Calculated properties

Compound & Space group & System & experiment & Theory & Remark & Result \\
\hline
Ba3SrZr2Nb2O12 & P-3 & - & - & DD-r2SCANH with spin-orbit coupling & - & excess of the least direct gap over the band gap by DD-r2SCANH 0.34 eV \\
lithium calcium germanate & I-42m & - & - & r2SCAN meta-GGA & - & largest longitudinal e 1.08 C/m²; largest longitudinal d 11.4 pC/N; largest shear d 39.9 pC/N; size of hydrostatic d 0.0 pC/N; largest longitudinal g 109 mV m/N; largest thickness coupling k2 7.8 % \\
V2Ta4N3 & C2/m & - & - & r2SCAN meta-GGA & - & density 12.96 g/cm³; mean distance to the nearest neighbour 2.079 Å; lattice constant a 5.104 Å; lattice constant b 9.031 Å; lattice constant c 4.834 Å; β of the conventional cell 93.24 ° \\
AlCo2B2 & Cmmm & - & - & r2SCAN meta-GGA & - & elastic constant (C44) 128 GPa; elastic constant (C55) 175 GPa; elastic constant (C66) 106 GPa \\
Te2O3F2 & P-1 & +2% biaxial strain in (001), no Poisson relaxation & - & HSE06+D3(BJ) & - & lowest optical phonon at the zone centre (negative if imaginary) 75.30 cm⁻¹ \\
Ga2Lu & Imma & - & - & r2SCAN meta-GGA & - & electrons per atom (filled shells, Lu 5d) 2.3; band centre from the Fermi level (filled shells, Lu 5d) -2.51 eV; electrons per atom (filled shells, Lu 4f) 14; band centre from the Fermi level (filled shells, Lu 4f) -5.01 eV; electrons per atom (filled shells, Ga 4s) 1.0; band centre from the Fermi level (filled shells, Ga 4s) -7.01 eV \\
AlSc6Mg5 & Cmmm & neutral Sc vacancy (VSc) (next to 1 Al, 7 Mg and 6 Sc), vs. pure elements, 36 atoms/cell & - & r2SCAN meta-GGA & - & formation energy 1.64 eV \\
alpha-tin & - & - & band gap 0.0 eV (α, 0 K) & vdW-DF2 & - & calculated band gap 0.00 eV \\
Li2MgSiSTe3 & Cm & - & - & DFT-LDA & - & formation energy -0.75 eV/atom \\
TiPt3Se6Te2 & P3m1 & - & - & PBEsol+DMFT & - & largest lasting moment of a d shell in the paramagnet 0.229 μB; largest instantaneous moment of a d shell 1.472 μB; mass enhancement of the quasiparticles 1.175 \\
AlRhFeTi & F-43m & - & - & r2SCAN meta-GGA & - & distance to the next valence band 0.00 eV \\
ZnSnP2 (100) [I-42d]/CuBr (100) [F-43m] stack, coincidence cell 2 & - & - & - & r2SCAN+rVV10 with HSE06 band edges & not checked against measurements & valence offset (film less substrate) 0.69 eV; conduction offset (film less substrate) 0.22 eV \\
MgFe2Pd8 & C2/m & - & - & r2SCAN meta-GGA & - & bulk modulus 161 GPa \\
BiIn2CoLa & P4/mmm & - & - & r2SCAN+rVV10 & - & states at Fermi level with spin-orbit coupling 0.76 per eV per atom \\
RhPtSe4 & P2/m & - & - & r2SCAN+rVV10 & - & plasma frequency 3.96 eV; rms Fermi velocity 6.90 ×10⁵ m/s; resistivity times mean free path 22.5 ×10⁻¹⁶ Ω m²; lowest plasma frequency 3.18 eV; highest plasma frequency 4.36 eV; resistivity times mean free path along best axis 19.3 ×10⁻¹⁶ Ω m² \\
WZ indium phosphide & - & positive charge carriers (holes) & - & r2SCAN + spin-orbit coupling & - & Seebeck coefficient at 600 K (doping 1e+18 per cm³) 603 μV/K; Seebeck coefficient at 600 K (doping 1e+19 per cm³) 406 μV/K; Seebeck coefficient at 600 K (doping 1e+20 per cm³) 221 μV/K; Seebeck coefficient at 600 K (doping 1e+21 per cm³) 84 μV/K \\
LaTeF & P6_3/mmc & - & - & r2SCAN + spin-orbit coupling & The undoped crystal's own electrons and holes change the coefficient by 10 μV/K or more up to 10¹⁸ per cm³ at 900 K, and the second set's often at heavier doping and lower temperature too. Those values hang on the gap, and on giving electrons and holes the same relaxation time. r2SCAN usually makes a gap too narrow. HSE06 gives these bands a gap of 1.36 eV & undoped Seebeck coefficient with scattering by density of states (600 K) -469 μV/K; undoped Seebeck coefficient with scattering by density of states (900 K) -362 μV/K \\
HgCd4S4Te(100) surface & Imm2 & 4.2 Å thick layer & - & r2SCAN+rVV10 & doubtful: it includes the strain energy of another functional's geometry & surface energy 0.40 J/m2 \\
Au3CoTi8 & P4/mmm & - & - & r2SCAN meta-GGA & - & states at the Fermi level per eV per atom of its element (Ti 3d) 0.49; states at the Fermi level per eV per atom of its element (Co 3d) 0.20; states at the Fermi level per eV per atom of its element (Au 5d) 0.074 \\
RuAsTe & P2_1/c & at 300 kelvin & - & r2SCAN meta-GGA & - & median free path (heat carriers) 82 nm; median speed (heat carriers) 2.8 km/s; median lifetime (heat carriers) 27 ps \\
Ga2SiTe & I-42d & - & - & DFT (PBEsol) & doubtful: two programs disagree under PBEsol & lattice thermal conductivity along the c axis at 300 K 8.729 W/(m K); mean lattice thermal conductivity at 300 K with a single isotope of each element 9.823 W/(m K) \\
LaAlO3 (10-14) [R-3c] covered by FePt (100) [P4/mmm] & - & - & - & r2SCAN+rVV10 & - & shortest distance across 2.01 Å; interface dipole 0.16 eV \\
Ga3Zn9Mo2 & P-3m1 & - & - & r2SCAN meta-GGA & - & plasma energy 4.2 eV; root mean square Fermi speed 0.66 ×10⁶ m/s; states of both spins at Fermi level 0.24 per eV per atom; electron phonon coupling lambda 0.37; transport electron phonon coupling 0.41; phonon energy below which half of the transport coupling lies 17 meV \\
perovskite strontium hafnium sulfide & Pnma & - & - & HSE06 hybrid DFT & - & calculated least direct gap 1.51 eV; calculated band gap with spin-orbit coupling 1.51 eV; calculated least direct gap with spin-orbit coupling 1.51 eV \\